DFT results

tetragonal HgZnTe2 (space group P-4m2) by PET-OMat-S (machine-learned potential) → cell volume V 132.2 Å³, number of formula units Z 1
cubic perovskite KMnF3 (space group Pm-3m) by r²SCAN+D4 → unit cell volume 73.00 Å³, number of formula units Z 1, volume per atom 14.60 Å³
monoclinic AgCdGaTeSe2 (space group Cc) by r²SCAN → unit cell volume 673.5 Å³, number of atoms in the cell 24
SrCuSF (space group P4/nmm) by HSE → volume of the conventional unit cell (8 atoms) 136.1 Å³
cubic BaPtGe (space group P213) by GGA-PBE → volume of the unit cell 319.8 Å³, number of formula units Z 4, volume per atom 26.65 Å³
Ag2GeS3 (space group Cmc21) by HSEsol → conventional cell volume 520.6 Å³, number of formula units Z 4
monoclinic Cs2Sn2BrCl5 (space group Cm) by r²SCAN+rVV10 → volume of the conventional unit cell 661.8 Å³, number of atoms in the cell 20
CdSb-type zinc monoantimonide by SevenNet-0 (machine-learned potential) → unit-cell volume 404.0 Å³, number of atoms in the cell 16
monoclinic CdSrCa3O5 (space group Cm) by r²SCAN → cell volume V 287.7 Å³, number of formula units Z 2, volume per atom 14.39 Å³
CrWN2 (space group Cm) by GGA-PBEsol → unit cell volume (8 atoms) 74.31 Å³, volume per atom 9.289 Å³
rhombohedral Hf2V3Mo2 (space group R-3m) by GGA-PBEsol → unit-cell volume (hexagonal axes) 329.5 Å³, number of formula units Z 3
monoclinic Ca8PdSn2 (space group C2/m) by r²SCAN → unit cell volume 689.0 Å³, number of atoms in the cell 22
A15 V3Ni by r²SCAN → cell volume V (8 atoms) 99.92 Å³
monoclinic Y4O4I3Br (space group Cm) by rVV10 → cell volume 609.5 Å³, number of atoms in the cell 24
hexagonal MoWCo4 (space group P-6m2) by GGA-PBEsol → unit cell volume 138.7 Å³, number of formula units Z 2
Nb8Hf (space group I4/mmm) by HSE → volume of the unit cell 330.7 Å³, number of formula units Z 2
monoclinic SrPdPtAs2 (space group P21/c) by r²SCAN+rVV10 → volume of the unit cell 394.8 Å³, number of formula units Z 4, volume per atom 19.74 Å³
monoclinic Bi3Se4Br (space group P21/m) by r²SCAN+rVV10 → volume of the conventional unit cell (Z = 2) 472.3 Å³, volume per atom 29.52 Å³
Y3CuAs2O2 (space group P21/c) by r²SCAN+rVV10 → unit cell volume (Z = 4) 573.1 Å³
hexagonal Sn3TaSe2 (space group P63/mmc) by rev-vdW-DF2 → volume of the conventional unit cell 302.2 Å³, number of atoms in the cell 12, volume per atom 25.18 Å³
hexagonal ZrTaSe3 (space group P6322) by GGA-PBE → unit cell volume 446.4 Å³, number of formula units Z 4
trigonal Al2NP (space group P3m1) by GGA-PBE → unit cell volume 60.99 Å³, number of formula units Z 1
trigonal In3GaN4 (space group P3m1) by GGA-PBEsol → unit-cell volume 115.7 Å³, number of formula units Z 1
Cr4AlB4 (space group Immm) by r²SCAN → cell volume V 159.1 Å³, number of atoms in the cell 18